ScPdIn₂ (Cmcm); r2SCAN; magnitude of CQ(Pd) 54.0 MHz; max. NQR freq. (Pd) 15.3 MHz; Vzz(In) 7.02 ×10²¹ V/m²; In-site field-gradient asymmetry parameter 0.05; magnitude of CQ(In) 131 MHz; max. NQR freq. (In) 21.8 MHz
TlUOBr₄ (C2/m); r²SCAN+rVV10; computed smallest direct band-gap energy Eg,dir 1.52 eV; computed electronic band gap Eg with SOC included 1.26 eV
Sc₂GaBi (Cmcm); r2SCAN; Vzz(Ga) -3.92 ×10²¹ V/m²; Ga-site field-gradient asymmetry parameter 0.91; magnitude of CQ(Ga) 16.2 MHz; max. NQR freq. (Ga) 9.16 MHz; Vzz(Bi) 2.21 ×10²¹ V/m²; Bi-site field-gradient asymmetry parameter 0.16
Ta2ZnGa2Al3 (P-4m2); r2SCAN; theoretical density 8.72 g/cm³; decomposition energy (negative if stable) 58 meV/atom; E_coh per atom 4.47 eV per atom; DOS at EF 0.23 per eV per atom
ScIn₂ (Cmmm); r2SCAN; CIELAB lightness L* 82; color coordinate a* 0.00; CIE 1976 b* coordinate 1; colour coordinate C* (CIELAB) 1
PbCu₂MnCl₈ (P1̄); r²SCAN+U+rVV10; magnetic moment 0.25 Bohr magnetons per atom
YRhCdSi (Cmcm), without spin polarization; r2SCAN; V/N 19.8 Å³/atom
Hf₂RuIr (P4/mmm); r2SCAN; density of states at the Fermi level 0.53 per eV per atom
SiO₂(101) (I4̄2d) on Si(111); r²SCAN+rVV10; shortest interatomic distance across the interface 1.64 Å
Mg2Ge3O8 (C2/m); r2SCAN; pressure coefficient of the highest-frequency mode 4.7 cm-1/GPa; mode Grüneisen parameter γ(ω_max) 0.96; minimum Grüneisen coefficient of vibrational modes with wavenumbers of at least 50 cm-1 0.59; volumetric elastic modulus 158 GPa
Rb₂H₇P₃O₉ (P1̄), free holes; r²SCAN + spin-orbit coupling (remark: The holes are so heavy that they may hop rather than move in bands, which the calculation assumes); highest power factor normalised by the relaxation time at 300 K 2.9 ×10¹⁰ W/(m K² s); highest power factor normalised by the relaxation time at 900 K 2.3 ×10¹⁰ W/(m K² s)
Mg₂La₃Ga₉ (C2/m), neutral La antisite on the Ga site (12-fold site), 28 atoms/cell; PBEsol; near-Fermi-level density of states (DOS, window half-width ≈ 0.4 eV) 0.450 states/eV per atom
Al4Pu4O11 (Pm); r²SCAN+U; magnetic moment 0.00 Bohr magnetons per atom
ZnNi₂WO₆ (R3); r²SCAN+U; modulus of rigidity (G) 52.6 GPa; Young's modulus 138 GPa; negative ratio of transverse to axial strain 0.31; theoretical density 7.27 g/cm³; inverse volume compressibility 122 GPa; universal anisotropy index A^U 1.5
C₈H₁₀ (Pbca), (100)-plane biaxial strain: -4.5%; HSEsol; computed bandgap 6.87 eV
Ca₂ZrSe₄ (Pbam); r²SCAN and r²SCAN+rVV10; εs 55.0
rock-salt cadmium(II) oxide; PBEsol; formation energy per atom -1.07 eV per atom; vs observed: formation enthalpy -258.2 kJ/mol (fcc, 298 K)
KYBeTe₃ (Cmcm); r²SCAN+rVV10; Vzz(Be) -0.26 ×10²¹ V/m²; Be-site field-gradient asymmetry parameter 0.76; magnitude of CQ(Be) 0.331 MHz; max. NQR freq. (Be) 0.181 MHz
BiSeAt (P3m1); r²SCAN+rVV10; E_hull 0.0 meV/atom; theoretical density 7.76 g/cm³; formation energy with SOC -0.286 eV per atom
MnPt₉Zn₂ (P4/mmm); r2SCAN; mean atoms-in-molecules (AIM) basin volume for Mn 9.5 Å^3; mean atoms-in-molecules (AIM) basin volume for Pt 16.5 Å^3; mean atoms-in-molecules (AIM) basin volume for Zn 9.7 Å^3
magnesium hydroxide fluoride (Mg(OH)F) (P2₁2₁2₁); r2SCAN; energy spacing of the two uppermost valence bands 0.00 eV
K₂SrCr₂O₈ (R3̄m), conduction electrons; HSE06 + spin-orbit coupling; Seebeck coefficient S at T = 600 K and doping concentration 1e+18 cm⁻³ -792 uV/K; Seebeck coefficient S at T = 600 K and doping concentration 1e+19 cm⁻³ -594 uV/K; Seebeck coefficient S at T = 600 K and doping concentration 1e+20 cm⁻³ -396 uV/K; Seebeck coefficient S at T = 600 K and doping concentration 1e+21 cm⁻³ -198 uV/K
Sr₂Rh₄CuSb₃ (P4̄m2); r2SCAN; computed bandgap 0.00 eV
CaAuAs (P6₃/mmc); r2SCAN; elastic constant C11 157 GPa; elastic constant C12 90.2 GPa; elastic constant C13 26.1 GPa; elastic constant C33 83.9 GPa; elastic constant C44 24.2 GPa